Calculated properties

When Zr3Zn2O [P4132] is calculated with r²SCAN (remark: metallic, and in good metals electrons carry most of the heat), the Pugh's ratio B/G is 1.84, the longitudinal wave speed c_L is 5.67 km s⁻¹, the S-wave velocity V_S is 3.18 km s⁻¹, the Debye-averaged speed of sound is 3.54 km s⁻¹, the T_D is 417 K and the κ_ph,min is 1.0 W/m-K.

When cubic RuSi(110) grown on tetragonal Ga2AsP(100) [zincblende (110)] is calculated with r²SCAN+rVV10, the separation work is 2.13 J m-2, the shortest film–substrate distance is 2.12 Å and the interface dipole (ID) is 0.46 eV.

When Sc3FeAg2 [Cmmm] is calculated with r²SCAN, the mean density of states in a window of roughly ±0.4 eV centred on E_F is 0.712 states/eV per atom.

We ran r²SCAN on antiperovskite Ca3GeN and found that its net spin moment is 0.1 μB/atom.

We ran HSE on ScAlGe [I4/mmm] (remark: doubtful: it includes the strain energy of another functional's geometry) and found that its formation energy from the elements is -0.6 eV per atom.

We ran SevenNet-0 (machine-learned potential) on NbIr2Co [Ama2] (on the lattice of WIr2Co) and found that its Voigt–Reuss–Hill shear modulus is 60.55 GPa, its isotropic Young's modulus in the Voigt–Reuss–Hill (VRH) scheme is 170.8 GPa, its Voigt-Reuss-Hill Poisson ratio ν_VRH is 0.410, its longitudinal wave velocity of the polycrystalline aggregate is 4.987 km s⁻¹, its transverse elastic wave velocity in the polycrystal is 1.945 km s⁻¹ and its Debye temperature from elastic wave velocities is 272.9 K.

When CaPaNi2P2 [P-3m1] is calculated with r²SCAN, the ε′(633 nm) is 9.3 and the dielectric loss factor ε″ at 633 nm wavelength is 20.

We ran r²SCAN+rVV10 on BaDy2Se4 [Pnma] and found that its atomic volume is 29 A^3/atom.

When O vacancy in K3VO3S [P21/m] (site 4f at 0.05 0.52 0.24) is calculated with r²SCAN with HSE06 band edges, the N_unpaired (q = +1) is 1 and the N_unpaired (q = 0) is 0.00.

When CrNi9Cu2 [P4/mmm] is calculated with r²SCAN, the D(E_F) is 0.72 per eV per atom.

We ran r²SCAN on LaY6Al2 [C2/m] and found that its second-order elastic constant C46 is -0.1 GPa.

When Nb3PN [Cmcm] is calculated with r²SCAN, the intensity reflection coefficient at 450 nm is 55 %, the intensity reflection coefficient at 550 nm is 53 %, the intensity reflection coefficient at 633 nm is 58 % and the intensity reflection coefficient at 650 nm is 59 %.

When the Ni(001)/Ca-terminated CaSnO3(010) interface is calculated with r²SCAN+rVV10, the interfacial distance is 2.02 Å.

When schafarzikite-type MgSb2O4 is calculated with r²SCAN, the O rms displacement ⟨u²⟩^(1/2) per Cartesian component at 0 K is 6.0 pm, the O rms displacement ⟨u²⟩^(1/2) per Cartesian component at 300 K is 10.4 pm, the Mg rms displacement ⟨u²⟩^(1/2) per Cartesian component at 0 K is 5.0 pm, the Mg rms displacement ⟨u²⟩^(1/2) per Cartesian component at 300 K is 8.4 pm, the Sb rms displacement ⟨u²⟩^(1/2) per Cartesian component at 0 K is 3.6 pm and the Sb rms displacement ⟨u²⟩^(1/2) per Cartesian component at 300 K is 8.9 pm.

When BaNiAtO6 [C2] (at 300 K) is calculated with r²SCAN+U, the ω at 50% κ_ph accumulation is 55 cm^-1 and the ω at 90% κ_ph accumulation is 136 cm^-1.

We ran r²SCAN and r²SCAN+rVV10 on ZnGaAlTe4 [I-4] (remark: signs depend on the cell's orientation) and found that its r63 (electronic contribution) is -3.99 pm/V, its r41 (electronic contribution) is -3.93 pm/V, its r51 (electronic contribution) is 0.49 pm/V and its r13 (electronic contribution) is 0.50 pm/V.